First-principles data

* C$_{2}$H$_{8}$ClNOGe [#2]: rVV10 unit cell volume 304.0 Å³, number of formula units Z 2, volume per atom 10.86 Å³
* MoPd4 [R-3m]: r2SCAN+rVV10 volume of the unit cell (hexagonal axes, Z = 3) 221.8 Å³, volume per atom 14.79 Å³
* Zn4SSeTe2 [P3m1]: r2SCAN+SOC volume of the unit cell 198.4 Å³, number of atoms in the cell 8
* Mg2NaInSe4 [Cm]: DFT (r2SCAN) cell volume V 449.8 Å³, number of formula units Z 2
* CoPt2Ni [P4/mmm]: SevenNet-l3i5 (machine-learned potential) unit cell volume (4 atoms) 53.03 Å³
* magnesium silver tin sulfide (MgAg$_{2}$SnS$_{4}$) [#111]: DFT (PBEsol) unit cell volume 185.7 Å³, number of atoms in the cell 8
* As1 Br3 Mg2 Pb1 [P4/mmm, no. 123]: PET-OMat-S (machine-learned potential) volume of the unit cell 198.0 Å³, number of formula units Z 1
* tantalum indium tin sulfide (Ta$_{2}$InSnS$_{4}$) [#187]: DFT (PBEsol) unit cell volume (16 atoms) 326.3 Å³